Calculated properties

| crystal | space group | system | theory | result | expt. |
|---|---|---|---|---|---|
| silicon sesquitelluride | Cm, no. 8 | - | HSE06 hybrid DFT | theoretical band-gap energy 2.72 eV | Si2Te3 (hexagonal, P-31c): band gap = 1.89 eV |
| Ti2NiB3 | Cmcm | (151) surface, no spin | r2SCAN meta-GGA | surface energy 2.96 J/m2 | - |